compound; symmetry; method; formation energy per atom [eV per atom]; experiment
PX-phase PbTiO3; -; GGA-PBE; -2.31; PbTiO3 (tetragonal, P4mm): formation enthalpy = -1145.2 kJ/mol (298 K)
trigonal Li2B3N3Br2; P321, trigonal; rev-vdW-DF2; -1.42; -
hexagonal K3Ba3CrAs4; P63mc, hexagonal; r²SCAN; -0.90; -
hexagonal Sc3BeAl3Si2; P-62m, hexagonal; r²SCAN; -0.59; -
monoclinic (NO2)BrF4; C2/m, monoclinic; r2SCAN+D4; -0.74; -
monoclinic AgAlCl5; C2/m, monoclinic; r2SCAN+rVV10; -1.26; -
tetragonal NbTcO4; I41md, tetragonal; r²SCAN; -2.30; -
orthorhombic LaHg2F7; Imm2, orthorhombic; r²SCAN; -2.70; -